[r2SCAN] Au2GeSb (R-3m): unit cell volume (hexagonal axes, Z = 3) = 253.3 Å³, volume per atom = 21.11 Å³